r2SCAN meta-GGA predicts that ordered Mg0.5Hg0.5O (R-3m, No. 166) has a bulk modulus of 109 GPa.